DFT results

[r2SCAN with HSE06 band edges] CuZn2AlS4 (I-42m), Mg replacing Cu (Mg(Cu)), in the growth regime where the defect forms most readily (remark: further charges may be stable): formation energy at the VBM for charge state +1 = -1.04 eV, formation energy at the VBM for charge state -1 = 4.94 eV
[DD-RSH-CAM] TmMoO4F (C2/m), N replacing O (N(O)), Wyckoff position 8j (0.21, 0.31, 0.16) (remark: 4f levels left out): (2+/+) double donor level above the valence band = 2.72 eV, (2+/+) double donor level below the conduction band = 4.60 eV, (+/0) donor level above the valence band = 3.12 eV, (+/0) donor level below the conduction band = 4.20 eV, (0/-) acceptor level above the valence band = 4.04 eV, (0/-) acceptor level below the conduction band = 3.28 eV
[r2SCAN] BaCoAgP (P4/nmm): maximum ρλ over the transport axes = 124 ×10⁻¹⁶ Ω m²
[r2SCAN] Zr9Te8 (Imm2): net spin moment = 0.00 μB/atom
[r2SCAN] EuAgAs (P63/mmc): solar absorptance of an opaque sample = 62 %, visible light transmission (VLT) through a 10 nm film = 31 %, hyperbolic bandwidth = 0.00 eV, ⟨ε2^inter⟩ (800–2500 nm) = 8.9
[r2SCAN] CaPd2SnSb (P4/nmm): reflectance at a wavelength of 450 nm = 24 %, reflectance at a wavelength of 550 nm = 59 %, reflectance at a wavelength of 633 nm = 68 %, reflectance at a wavelength of 650 nm = 68 %
[r2SCAN] Hf6ZrNbN8 (C2): volume per atom = 11.5 Å³/atom
[r2SCAN+rVV10] Zn2P2S6 (R-3), T = 300 K: third- to second-order force ratio F3/F2 in percent at classical thermal displacements = 15, % of heat-carrying phonon scattering from 4ph processes = 11, wave-like tunneling share of κL in percent = 15
[PET-OMAD-S (machine-learned potential)] Ca2Pd6Ge3 (P-62m): volume per atom = 17.9 Å³/atom
[r2SCAN] Ir2CuGa2 (P4/mbm): unscreened intraband plasma energy = 4.46 eV, unscreened plasma energy (minimum over polarisation directions) = 4.18 eV, first (lowest) plasmon energy = 19.30 eV, quasi-static Q_LSPR (−ε1/ε2) at 633 nm = 0.16, solar absorptance of an opaque sample = 42 %, visible light transmission (VLT) through a 10 nm film = 28 %
[r2SCAN+rVV10] Y6Al3O (Cmc2_1) (remark: the magnetic order is undecided): max. atomic moment = 0.07 μB, volume magnetization μ0M = 0.03 T, spin polarization ratio at the Fermi energy (absolute value) = 9 %
[r2SCAN+rVV10] SnO (Pmn21): calculated electronic band gap = 1.67 eV; vs observed: SnO (P4/nmm): band gap = 0.7 eV (indirect, optical absorption)